r2SCAN predicts that LuAlF6 (space group No. 148) has a net moment of 0.00 μB per formula unit.
r2SCAN gives Sc4V23NiGe24 (space group C2) a magnetic moment of 0.20 μB/formula unit.
PBEsol predicts that Mn2Co4AlGe (space group No. 166) has a net magnetic moment of 9.00 μB/formula unit.
r2SCAN gives K2MoO4 (potassium molybdate(VI)) (space group No. 12) a net moment of 0.00 μB/formula unit.
r2SCAN predicts that FeCo2Pd (space group No. 12) (remark: another spin order may be lower) has a total magnetic moment per formula unit of 7.28 μB.
r2SCAN gives NbMnAs (space group No. 129) a magnetic moment per formula unit of 2.20 μB.
r2SCAN+rVV10 gives NbReO6 (space group P-421m) a magnetic moment per formula unit of 0.00 μB.
HSE06 gives 1T-vanadium dichloride (remark: in its own antiferromagnetic order) a magnetic moment of 0.00 μB/formula unit.
r2SCAN+D4 gives As4Se3 (tetraarsenic triselenide) (space group No. 166) a total magnetic moment per formula unit of 0.00 μB.
r2SCAN gives Sc3Te2Se2 (space group No. 12) a total spin moment per formula unit of 0.00 μB.
r2SCAN+U+rVV10 gives Mn(OH)Br (space group No. 12) a net magnetic moment of 0.00 μB per formula unit.
rSCAN predicts that MnAu (space group No. 12) has a magnetic moment of 0.00 μB/formula unit.
HISS gives Fe2CoAl (space group F-43m) a total spin moment of 6.94 μB per formula unit.
r2SCAN gives Sc6TeSe5 (space group No. 12) a total magnetic moment of 0.00 μB per formula unit.
r2SCAN predicts that Cr4AgZnTe2Se6 (space group No. 160) (remark: another spin order may be lower) has a total magnetic moment per formula unit of 11.33 μB.
r2SCAN+rVV10 predicts that KPt2Se3 (space group No. 166) has a total magnetic moment of 0.00 μB per formula unit.